Simulation summary

Q: What does SCAN give for alpha-PbO2 (space group Pbcn)?
A: The volume of the unit cell (Z = 4) is 165.4 Å³.